DFT results

r²SCAN predicts that tetragonal Cu4IrNiAl6 (P4mm, no. 99) has a conventional cell volume (12 atoms) of 153.6 Å³. r2SCAN+D3(BJ) predicts that monoclinic VPtS2Se2 (C2/m, no. 12) has a unit cell volume (Z = 4) of 464.0 Å³ and a volume per atom of 19.33 Å³. HSE predicts that monoclinic CdHgZn2Te3Se (Cm, no. 8) has a unit-cell volume of 489.3 Å³ and a number of formula units Z of 2. vdW-DF-cx predicts that monoclinic TeCl4 (C2/c, no. 15) has a unit cell volume (Z = 16) of 2474 Å³ and a volume per atom of 30.93 Å³. r²SCAN gives orthorhombic Pr2Pd3Al5 (Ibam, no. 72) a volume of the conventional unit cell of 776.8 Å³ and a number of formula units Z of 4. GGA-PBEsol predicts that tetragonal NaBrF (I4/mmm, no. 139) has a conventional cell volume (Z = 4) of 230.4 Å³ and a volume per atom of 19.20 Å³. DFT-LDA predicts that Co2Si (Pnma) has a unit-cell volume of 119.8 Å³ and a number of atoms in the cell of 12. MACE-MPA-0 (machine-learned potential) gives tetragonal V2MoSi2 (P4/mbm, no. 127) a cell volume (10 atoms) of 133.4 Å³ and a volume per atom of 13.34 Å³. MACE-MPA-0 (machine-learned potential) gives VAg2 (Cmcm) a conventional cell volume (Z = 4) of 203.6 Å³. r²SCAN predicts that trigonal Zr3Ni5Pt4 (P-3m1, no. 164) has a volume of the unit cell (36 atoms) of 523.8 Å³. GGA-PBEsol gives orthorhombic In2PAs (Ima2, no. 46) a volume of the unit cell of 852.0 Å³ and a number of formula units Z of 8. r²SCAN gives RbPdF3 (Pm-3m) a unit cell volume (5 atoms) of 79.50 Å³.